First-principles data

According to DFT-HSE06, CaLaAlO4 in #107 has a unit cell volume (Z = 2) of 168.1 Å³.